DFT results

| compound | symmetry | method | remark | result |
|---|---|---|---|---|
| O6 Si2 Ti1 | #5 | DFT (r2SCAN) | - | unit-cell volume 257.5 Å³; number of atoms in the cell 18 |
| Al4 As3 Bi3 In2 | #156 | PET-OMAD-S+D3(BJ) (machine-learned potential) | - | unit-cell volume (12 atoms) 335.1 Å³ |
| Au2 O3 | #43 | DFT (PBE) | doubtful | unit-cell volume 556.9 Å³; number of atoms in the cell 40 |
| 1T-GeI$_2$ | - | rVV10 | - | unit-cell volume (Z = 1) 109.3 Å³; volume per atom 36.42 Å³ |
| Ba2SeS3 | P1 | PET-MAD-S 1.6 (machine-learned potential) | - | unit-cell volume 184.6 Å³; number of atoms in the cell 6; volume per atom 30.77 Å³ |
| B1 Ga5 In1 P7 | #160 | DFT (PBEsol) | - | unit-cell volume (hexagonal axes) 822.8 Å³; number of atoms in the cell 42 |
| Zr2O2Te | I4/mmm | DFT (r2SCAN) | - | unit-cell volume (10 atoms) 158.4 Å³ |
| Cr1 O4 Sb1 | #109 | r2SCAN+rVV10 | - | unit-cell volume 257.3 Å³; number of atoms in the cell 24 |
| Cs1 K1 Sn1 Te3 | #63 | DFT (PBE) | - | unit-cell volume (Z = 4) 1164 Å³; volume per atom 48.51 Å³ |
| FeCoPdNi | Pmmm | EAM (force field) | - | unit-cell volume 49.25 Å³; number of atoms in the cell 4; volume per atom 12.31 Å³ |
| Bi1 I2 | #12 | PBEsol+D3(BJ) | - | unit-cell volume 441.8 Å³; number of atoms in the cell 12 |
| Hg1 Mg1 Te4 Zn2 | #8 | DFT (PBE) | - | unit-cell volume 519.8 Å³; number of formula units Z 2 |